First-principles data

Formula & Space group & Method & Result \\
\hline
Na$_{2}$TcCl$_{2}$F$_{4}$ & C2/m, monoclinic & DFT-r2SCAN & effective valence band density of states (300 K) 1.1e+20 cm⁻³; valence-band separation E$_{v1}$ − E$_{v2}$ within the VBM spin channel 0.24 eV; ΔE to VB top of opposite spin 0.86 eV \\
K$_{4}$PbPu$_{3}$O$_{12}$ & Im$\bar{3}$m, cubic & DFT-r2SCAN & effective valence band density of states (300 K) 3.5e+19 cm⁻³; valence-band separation E$_{v1}$ − E$_{v2}$ within the VBM spin channel 0.25 eV; ΔE to VB top of opposite spin 0.65 eV \\
Ba$_{4}$NiTa$_{10}$O$_{30}$ & C2, monoclinic & r2SCAN+U & effective valence band density of states (300 K) 5e+19 cm⁻³; valence-band separation E$_{v1}$ − E$_{v2}$ within the VBM spin channel 0.09 eV; ΔE to VB top of opposite spin 0.14 eV \\
RbUBS$_{4}$ & P2$_{1}$/m, monoclinic & DFT-r2SCAN & effective valence band density of states (300 K) 8.2e+20 cm⁻³; valence-band separation E$_{v1}$ − E$_{v2}$ within the VBM spin channel 0.00 eV; ΔE to VB top of opposite spin 0.56 eV \\
Cs$_{2}$MnO$_{4}$ (cesium manganate) & Cc, monoclinic & r2SCAN+U & effective valence band density of states (300 K) 8.7e+20 cm⁻³; valence-band separation E$_{v1}$ − E$_{v2}$ within the VBM spin channel 0.00 eV; ΔE to VB top of opposite spin 1.47 eV \\
Rb$_{3}$ScNp$_{2}$S$_{6}$ & C2/m, monoclinic & r2SCAN+rVV10 & effective valence band density of states (300 K) 5.6e+19 cm⁻³; valence-band separation E$_{v1}$ − E$_{v2}$ within the VBM spin channel 0.00 eV; ΔE to VB top of opposite spin 2.07 eV \\
La12Mn3Al4Se28 & P1 & r2SCAN+rVV10 & effective valence band density of states (300 K) 1e+20 cm⁻³; valence-band separation E$_{v1}$ − E$_{v2}$ within the VBM spin channel 0.01 eV; ΔE to VB top of opposite spin 0.03 eV \\
Na$_{3}$Sr$_{2}$EuBiP$_{2}$ & Amm2, orthorhombic & r2SCAN+rVV10 & effective valence band density of states (300 K) 3.1e+20 cm⁻³; valence-band separation E$_{v1}$ − E$_{v2}$ within the VBM spin channel 0.00 eV; ΔE to VB top of opposite spin 0.76 eV \\
K3NpPu3Se8 & R-3m & r2SCAN+rVV10 & effective valence band density of states (300 K) 4.5e+19 cm⁻³; valence-band separation E$_{v1}$ − E$_{v2}$ within the VBM spin channel 0.02 eV; ΔE to VB top of opposite spin 1.33 eV \\
CuZn$_{3}$W$_{4}$O$_{16}$ & P2, monoclinic & DFT-r2SCAN & effective valence band density of states (300 K) 1.5e+20 cm⁻³; valence-band separation E$_{v1}$ − E$_{v2}$ within the VBM spin channel 0.79 eV; ΔE to VB top of opposite spin 0.50 eV \\
Ba4Ag2Mn2O2(AsO3)(AsO4)3 & P1 & r2SCAN+U & effective valence band density of states (300 K) 1.4e+20 cm⁻³; valence-band separation E$_{v1}$ − E$_{v2}$ within the VBM spin channel 0.33 eV; ΔE to VB top of opposite spin 0.20 eV \\
K$_{2}$NiPuO$_{6}$ & I4/mmm, tetragonal & r2SCAN+U & effective valence band density of states (300 K) 1.2e+20 cm⁻³; valence-band separation E$_{v1}$ − E$_{v2}$ within the VBM spin channel 0.30 eV; ΔE to VB top of opposite spin 0.29 eV \\
Ca$_{3}$CoAl$_{4}$O$_{10}$ & Pca2$_{1}$, orthorhombic & r2SCAN+U & effective valence band density of states (300 K) 4.3e+20 cm⁻³; valence-band separation E$_{v1}$ − E$_{v2}$ within the VBM spin channel 0.00 eV; ΔE to VB top of opposite spin 0.51 eV \\
Mg2MnTaO6 & P1 & r2SCAN+U & effective valence band density of states (300 K) 4.5e+19 cm⁻³; valence-band separation E$_{v1}$ − E$_{v2}$ within the VBM spin channel 1.18 eV; ΔE to VB top of opposite spin 1.30 eV \\
Cr$_{2}$P$_{5}$O$_{15}$ & P2/c, monoclinic & r2SCAN+U & effective valence band density of states (300 K) 6.1e+20 cm⁻³; valence-band separation E$_{v1}$ − E$_{v2}$ within the VBM spin channel 0.00 eV \\
SrEuO(BO3) & Pnma & DFT-r2SCAN & effective valence band density of states (300 K) 2.5e+20 cm⁻³; valence-band separation E$_{v1}$ − E$_{v2}$ within the VBM spin channel 0.00 eV; ΔE to VB top of opposite spin 0.92 eV \\
Na$_{2}$CdUBr$_{8}$ & P2/m, monoclinic & r2SCAN+U & effective valence band density of states (300 K) 4.2e+20 cm⁻³; valence-band separation E$_{v1}$ − E$_{v2}$ within the VBM spin channel 0.00 eV; ΔE to VB top of opposite spin 0.38 eV \\
NaMn$_{2}$Cr$_{3}$S$_{8}$ & R3m, rhombohedral & DFT-r2SCAN & effective valence band density of states (300 K) 1.2e+19 cm⁻³; valence-band separation E$_{v1}$ − E$_{v2}$ within the VBM spin channel 0.01 eV; ΔE to VB top of opposite spin 0.41 eV \\
CrAmO3 & Pnma & r2SCAN+U & effective valence band density of states (300 K) 1.1e+20 cm⁻³; valence-band separation E$_{v1}$ − E$_{v2}$ within the VBM spin channel 0.07 eV; ΔE to VB top of opposite spin 1.13 eV \\
BaPuBr$_{4}$ & C2/c, monoclinic & r2SCAN+rVV10 & effective valence band density of states (300 K) 2.2e+21 cm⁻³; valence-band separation E$_{v1}$ − E$_{v2}$ within the VBM spin channel 0.00 eV \\
Ba$_{6}$Ru$_{3}$O$_{14}$ & P3, trigonal & DFT-HSE06 & effective valence band density of states (300 K) 4.6e+20 cm⁻³ \\